Calculations on wurtzite zinc sulfide (P6₃mc) (uniaxial strain ε = +1% along [0001]) with Stillinger-Weber (force field) yield a lowest q = 0 optical phonon frequency ν_opt (minus sign if imaginary) of 83.16 cm^-1.
With PBE, we obtain for RbKTe (F-43m) a m_e* of 0.30 m_e.
Calculations on iron pyrite (FeS₂) with PBE yield a calculated lowest direct band-gap energy E_dir of 0.514 eV.
With DD-r2SCANH with spin-orbit coupling, we obtain for orthorhombic zinc chloride a minimum direct energy gap less the fundamental gap with the dielectric-dependent hybrid DD-r²SCANH of 0.00 eV.
Calculations on Rb₂W₄O₁₃ (P-1) with a learned potential, on a structure that the potential relaxed and DFT didn't yield a MLIP-relaxed volume (no DFT relaxation) of 15.20 Å^3/atom, a MLFF formation energy E_form of the MLFF-optimised structure without DFT re-optimisation of -2.299 eV atom⁻¹ and a machine-learned force field energy above the hull of competing phases (MLFF-optimised geometry, not optimised by DFT) of 6 meV atom⁻¹.
With r2SCAN, we obtain for BaSrRu2O6 (Pmma) a volume of 13 Å^3/atom.
Calculations on ScBe₂Si₂ (P-3m1) with r2SCAN yield a magnetic moment per atom of 0.0 μ_B/atom.
Calculations on the (111) surface of Na2PtH6 (Fm-3m) (12.5 Å film) with PBE0@PBE yield a calculated lowest direct band-gap energy E_dir of 5.587 eV.
Calculations on wurtzite beryllium oxide (P6₃mc) with WC yield a calculated lowest direct band-gap energy E_dir of 7.465 eV. Experimentally, it has a band gap of 10.6 eV.
Calculations on Ba₂CoSbO₆ (I4/mmm) with r2SCAN+U yield a crystal density of 6.85 g/cc.
With r2SCAN+U+rVV10, we obtain for MnHfCl₆ (R-3) a largest atomic magnetic moment of 4.49 μ_B, a magnetic polarization J of 0.00 T and an energetic preference for ferromagnetism over the lowest-lying alternative ordering of -2 meV per magnetic atom.
Calculations on AgInTe2 (I-42d) with PBEsol yield a B_0 of 44 GPa. As measured, it has a bulk modulus of 29.6 GPa (chalcopyrite).